Simulation summary

With HSE06+D3, we obtain for monoclinic C14H24Si2 (space group C2/m) (1.5 GPa) a longest C bond length in the first coordination shell of 1.216 Å and a volume change of -10.23 %.